Q: What does r²SCAN give for BaZnGaAl2 [I4mm, #107]?
A: The principal component of the electric field gradient at the barium site is 4.09 ×10²¹ V/m², the Ba quadrupolar asymmetry parameter η_Q is 0.00, the absolute value of eQV_zz/h at the barium nucleus is 23.3 MHz, the highest pure quadrupole resonance frequency of barium is 11.7 MHz, the principal component of the electric field gradient at the zinc site is -0.35 ×10²¹ V/m² and the Zn quadrupolar asymmetry parameter η_Q is 0.00.